{"compound": "ZnGeAsP", "space_group": "Cc", "system": "As vacancy", "method": "r²SCAN with HSE06 band edges", "remark": "further charges may be stable", "(0/1-) defect level above the top of the valence band [eV]": 0.59, "(0/1-) defect level below the bottom of the conduction band [eV]": 1.01}
{"compound": "Co5SbO8", "space_group": "C2/c", "method": "r²SCAN+U", "per-axis rms displacement of Co atoms from equilibrium at 0 K [angstrom]": 0.040, "per-axis rms displacement of Sb atoms from equilibrium at 0 K [angstrom]": 0.029, "per-axis rms displacement of O atoms from equilibrium at 0 K [angstrom]": 0.053}
{"compound": "KMgP", "space_group": "P4/nmm", "system": "(101) slab, top layer K, then Mg, from the bulk band edges", "method": "HSE06", "E_vac − E_CBM [eV]": 0.54}
{"compound": "PdMn3B2", "space_group": "Fmm2", "method": "GGA-PBEsol", "volume [Å³/atom]": 9.5}
{"compound": "ZnBe2S3", "space_group": "Fdd2", "system": "interstitial H", "method": "HSE06", "(1+/1-) defect level above the top of the valence band [eV]": 2.29, "(1+/1-) defect level below the bottom of the conduction band [eV]": 1.81}
{"compound": "ordered Ta0.5Nb0.5W", "space_group": "Fm-3m", "method": "LAK", "average DOS within approximately ±0.2 eV of the Fermi level [states/eV per atom]": 0.806, "mean carrier speed at the Fermi energy [10⁵ m/s]": 6.156}
{"compound": "Sr3Sn2N2", "space_group": "I4/mmm", "method": "r²SCAN", "volume-specific absorption cross-section σ_abs/V of a small sphere in H₂O (400–700 nm) [μm²/μm³]": 25, "volume-specific absorption cross-section σ_abs/V of a small sphere in H₂O (700–1350 nm) [μm²/μm³]": 13}
{"compound": "Ag2UBr6", "space_group": "R-3", "method": "r²SCAN+U", "net magnetization [Bohr magnetons per atom]": 0.22}
{"compound": "La2BiH2I", "space_group": "P-3m1", "method": "r²SCAN shifted to the HSE06 gap", "long-wavelength limit of the optical refractive index n_∞": 3.10, "high-frequency dielectric constant": 9.62, "index of refraction at 589 nm": 3.67, "optical birefringence (λ → ∞)": 0.012, "double refraction for 589 nm light": 0.263, "lowest photon energy with direct absorption coefficient α_dir ≥ 1 μm⁻¹ [eV]": 1.62}
{"compound": "pseudowollastonite (CaSiO3)", "space_group": "C2/c", "system": "Cl(O) defect, 8f (0.15, 0.15, 0.19)", "method": "r²SCAN with HSE06 band edges", "(1+/1-) defect level above the top of the valence band [eV]": 4.72, "(1+/1-) defect level below the bottom of the conduction band [eV]": 1.81}
{"compound": "BaFeSn2F8", "space_group": "P-1", "method": "r²SCAN+U", "bulk modulus B [GPa]": 45}
{"compound": "Ba3Nb2MoO9", "space_group": "P-3m1", "method": "r²SCAN+U", "worst-axis ρ_0λ [×10⁻¹⁶ Ω m²]": 50.4, "transport spin polarization [%]": -100}
{"compound": "Dy(IO3)3", "space_group": "P21/c", "system": "Mg on Dy's site", "method": "DD-RSH-CAM", "remark": "further charges may be stable; 4f levels left out", "(0/1-) defect level above the top of the valence band [eV]": 1.71, "(0/1-) defect level below the bottom of the conduction band [eV]": 4.62}
{"compound": "Si", "method": "HSE06 + spin-orbit coupling", "intrinsic σ/τ at 600 K [×10¹⁸ per Ω m s]": 0.00024, "intrinsic σ/τ at 900 K [×10¹⁸ per Ω m s]": 0.018}
{"compound": "AgVO3", "space_group": "Cm", "method": "HSE06+BSE", "E_B of the lowest-lying direct exciton [eV]": 0.944, "lowest bright exciton energy [eV]": 2.573}
{"compound": "C26H30Cl2F2N4O2Pd", "space_group": "P-1", "method": "r²SCAN+rVV10", "C44 [GPa]": 12.0, "C55 [GPa]": 4.0, "C66 [GPa]": 5.7, "C14 [GPa]": 0.4, "C15 [GPa]": 2.0, "C16 [GPa]": -1.9}
{"compound": "LiSi2N3", "space_group": "Cmc21", "system": "Si on N's site, site 4a at 0 0.23 0.57", "method": "r²SCAN with HSE06 band edges", "remark": "further charges may be stable", "FWHM at 300 K of the luminescence from hole capture by a centre of charge -1 [eV]": 0.57}
{"compound": "C32H30Mn2N2O10", "space_group": "P-1", "method": "r²SCAN+rVV10 shifted to the HSE06 gap", "long-wavelength limit of the optical refractive index n_∞": 1.74, "high-frequency dielectric constant": 3.02, "index of refraction at 589 nm": 1.78, "optical birefringence (λ → ∞)": 0.315, "double refraction for 589 nm light": 0.369, "lowest photon energy with direct absorption coefficient α_dir ≥ 1 μm⁻¹ [eV]": 2.63}
{"compound": "CaZrGe2O7", "space_group": "C2/c", "method": "r²SCAN", "density [g/cm^3]": 4.33, "energy relative to competing phases [meV/atom]": 25, "cohesive energy E_c [eV per atom]": 5.88}
{"compound": "Sr3MgTa2O9", "space_group": "P-3m1", "system": "holes", "method": "r²SCAN + spin-orbit coupling", "absolute Seebeck coefficient S(T = 900 K) at doping level N = 1e+18 cm⁻³ [uV/K]": 835, "absolute Seebeck coefficient S(T = 900 K) at doping level N = 1e+19 cm⁻³ [uV/K]": 637, "absolute Seebeck coefficient S(T = 900 K) at doping level N = 1e+20 cm⁻³ [uV/K]": 438, "absolute Seebeck coefficient S(T = 900 K) at doping level N = 1e+21 cm⁻³ [uV/K]": 240}
{"compound": "NbB5O10", "space_group": "P21/c", "method": "r²SCAN", "E_hull [meV/atom]": 112, "cohesive energy E_c [eV per atom]": 6.64, "density [g/cm^3]": 2.44}
{"compound": "NaFe3(SO4)2(OH)6", "space_group": "C2", "method": "r²SCAN+U", "n(Fe 3d) per atom summed over filled states": 5.6, "Fe 3d-band center vs. VBM (occupied states) [eV]": -5.85, "n(H 1s) per atom summed over filled states": 0.3, "H 1s-band center vs. VBM (occupied states) [eV]": -6.06, "n(S 3p) per atom summed over filled states": 1.2, "S 3p-band center vs. VBM (occupied states) [eV]": -6.75}
{"compound": "Pd7In", "space_group": "I4/mmm", "method": "r²SCAN", "interband imaginary permittivity ε″ at 0.5 eV": 95, "interband imaginary permittivity ε″ at 0.75 eV": 54, "interband imaginary permittivity ε″ at 1 eV": 39, "interband imaginary permittivity ε″ at 1.25 eV": 35, "interband imaginary permittivity ε″ at 1.5 eV": 29, "interband imaginary permittivity ε″ at 2 eV": 18}
{"compound": "SrAg2P4O12", "space_group": "P4/nbm", "method": "r²SCAN", "high-frequency dielectric constant": 2.83, "ionic dielectric constant ε_ion": 4.41, "refractive index n": 1.68, "birefringence magnitude": 0.005, "reflectivity below the band gap": 0.065, "electronic dipole polarizability [Å³ per formula unit]": 22.8}